Computed values

Task: estimate the r2SCAN+U result for H3KO12U4 in R3, rhombohedral.
Answer: compression modulus 47 GPa

Q: What does evGW0 from r2SCAN give for Na2O3Ti in C2/m, monoclinic?
A: The smallest direct gap from eigenvalue self-consistent GW0 is 6.15 eV.

Task: estimate the DFT (PBEsol) result for Zr3TiN4 in Pm-3m.
Answer: heat of formation -1.91 eV/atom

Task: estimate the PBEsol on HSE06 bands+SOC result for zinc-blende BP.
Answer: direction-averaged μe at room temperature 1401 cm²/Vs, electron mobility μn (avg. in strained plane, T = 300 K) 1401 cm²/Vs, 300 K electron mobility, perpendicular to the plane of strain 1401 cm²/Vs, orientation-averaged mobility of holes at room temperature 1021 cm²/Vs, mean in-plane hole mobility at room temperature (plane of strain) 1021 cm²/Vs and 300 K hole mobility in the direction normal to the strained plane 1021 cm²/Vs
In experiments on it, the electron mobility is 120 cm²/(V s) (300 K, drift mobility, purest material) and the hole mobility is 70 cm²/(V s) (300 K).

Task: estimate the SevenNet-0 (machine-learned potential) result for SnSi4C3Ge2 in R3m.
Answer: elastic constant C44 38.32 GPa

Task: estimate the r2SCAN+rVV10 result for BaNa2S4Sn in I-42m, tetragonal.
Answer: volume per atom 26.1 Å3/atom

Q: What does DFT (PBEsol) give for YBaCuMnO5 in P4mm?
A: The calculated electronic band gap is 0.00 eV.

Q: What does r2SCAN meta-GGA give for Li6Mn2O5 in C2, monoclinic?
A: The net magnetic moment μ is 0.00 Bohr magnetons per atom.

Q: What does r2SCAN linear response, mean field give for FeKS2 in P21/c, monoclinic (transition: Néel)?
A: The mean-field Néel temperature T_N from linear-response theory is 1776 K.

Q: What does r2SCAN+rVV10 give for LuSCl in Pbcn?
A: The energy relative to competing phases is 31 meV/atom.

Task: estimate the PET-OMAD-S (machine-learned potential) result for BrI3Na4 in Pm-3m, cubic.
Answer: heat of formation -1.43 eV/atom

Task: estimate the r2SCAN+U+rVV10 result for Cl6NaTi2 in R3, rhombohedral.
Answer: volume per atom 23.0 Å3/atom